First-principles data

r2SCAN+rVV10 predicts that orthorhombic Au₂Se₃O₁₀ (space group #36) has a highest lattice vibrational frequency of 969 cm-1, an ωLO,max at Γ of 969 cm-1, an average phonon frequency of 379 cm-1, a Debye temp. (from avg. phonon frequency) of 727 K, a largest gap in the phonon spectrum of 49 cm-1 and a zero-point energy (ZPE) of 70.5 meV per atom.
r2SCAN predicts that Zr2TiAl (space group Fm-3m) has a highest lattice vibrational frequency of 278 cm-1, an average phonon frequency of 172 cm-1, a Debye temp. (from avg. phonon frequency) of 330 K, a largest gap in the phonon spectrum of 65 cm-1, a zero-point energy (ZPE) of 32.0 meV per atom and a gravimetric heat capacity at constant volume (298 K) of 0.363 J/g·K.
r2SCAN+rVV10 predicts that orthorhombic SnAg₂Te₂S (space group #36) (remark: may be too low, without LO-TO splitting) has a highest lattice vibrational frequency of 296 cm-1.
r2SCAN+rVV10 gives triclinic BAsO₃ (space group #2) a highest lattice vibrational frequency of 1412 cm-1, an ωLO,max at Γ of 1412 cm-1, an average phonon frequency of 531 cm-1, a Debye temp. (from avg. phonon frequency) of 1019 K, a largest gap in the phonon spectrum of 213 cm-1 and a zero-point energy (ZPE) of 98.8 meV per atom.
r2SCAN gives cubic Ru₃Bi₃O₁₁ (space group #201) (remark: may be too low, without LO-TO splitting) a highest lattice vibrational frequency of 698 cm-1.
r2SCAN+U gives orthorhombic Ni₂Sr₃O₅ (space group #71) a highest lattice vibrational frequency of 686 cm-1, an ωLO,max at Γ of 670 cm-1, an average phonon frequency of 286 cm-1, a Debye temp. (from avg. phonon frequency) of 548 K, a largest gap in the phonon spectrum of 11 cm-1 and a zero-point energy (ZPE) of 53.1 meV per atom.
r2SCAN gives orthorhombic Au₃K₃Rb₄O₂ (space group #71) a highest lattice vibrational frequency of 303 cm-1, an average phonon frequency of 96 cm-1, a Debye temp. (from avg. phonon frequency) of 185 K, a largest gap in the phonon spectrum of 27 cm-1, a zero-point energy (ZPE) of 17.9 meV per atom and a gravimetric heat capacity at constant volume (298 K) of 0.269 J/g·K.
r2SCAN gives trigonal Cu₃CsO₂ (space group #164) a highest lattice vibrational frequency of 640 cm-1, an ωLO,max at Γ of 640 cm-1, an average phonon frequency of 249 cm-1, a Debye temp. (from avg. phonon frequency) of 478 K, a largest gap in the phonon spectrum of 214 cm-1 and a zero-point energy (ZPE) of 46.3 meV per atom.
r2SCAN gives CdSiP2 (space group I-42d) a highest lattice vibrational frequency of 503 cm-1, an ωLO,max at Γ of 503 cm-1, an average phonon frequency of 264 cm-1, a Debye temp. (from avg. phonon frequency) of 507 K, a largest gap in the phonon spectrum of 55 cm-1 and a zero-point energy (ZPE) of 49.1 meV per atom. Experimentally, it has a Debye temperature of 282 K (chalcopyrite).
r2SCAN gives Cu6GeMoS8 (space group P63mc) a highest lattice vibrational frequency of 443 cm-1, an average phonon frequency of 216 cm-1, a Debye temp. (from avg. phonon frequency) of 415 K, a largest gap in the phonon spectrum of 51 cm-1, a zero-point energy (ZPE) of 40.2 meV per atom and a gravimetric heat capacity at constant volume (298 K) of 0.444 J/g·K.
r2SCAN predicts that Cu3SnF8 (space group C222) (remark: has imaginary modes; may be too low, without LO-TO splitting) has a highest lattice vibrational frequency of 564 cm-1.